When the 119Sn Mössbauer spectrum of K2SnI4 in Cmmm is calculated with r2SCAN+rVV10, the Sn Mössbauer isomer shift with respect to CaSnO₃ or SnO₂ is 4.07 mm/s, the Mössbauer quadrupole splitting of tin is -0.11 mm/s, the principal component of the electric field gradient at the tin site is 1.19 ×10²¹ V/m² and the asymmetry parameter of the electric field gradient at Sn is 0.74.
When the 119Sn Mössbauer spectrum of TiFeSn in Pnma is calculated with r2SCAN meta-GGA, the Sn Mössbauer isomer shift with respect to CaSnO₃ or SnO₂ is 1.55 mm/s, the Mössbauer quadrupole splitting of tin is -0.99 mm/s, the principal component of the electric field gradient at the tin site is 11.9 ×10²¹ V/m² and the asymmetry parameter of the electric field gradient at Sn is 0.15.
When the 119Sn Mössbauer effect in MgInSn₄ in C2/m is calculated with r2SCAN meta-GGA, the Sn Mössbauer isomer shift with respect to CaSnO₃ or SnO₂ is 2.51 mm/s, the Mössbauer quadrupole splitting of tin is 0.55 mm/s, the principal component of the electric field gradient at the tin site is -6.50 ×10²¹ V/m² and the asymmetry parameter of the electric field gradient at Sn is 0.42.
We ran r2SCAN meta-GGA on the 119Sn Mössbauer effect in NbV₂Sn in Ama2 and found that its Sn Mössbauer isomer shift with respect to CaSnO₃ or SnO₂ is 1.43 mm/s, its Mössbauer quadrupole splitting of tin is -0.26 mm/s, its principal component of the electric field gradient at the tin site is 2.92 ×10²¹ V/m² and its asymmetry parameter of the electric field gradient at Sn is 0.61.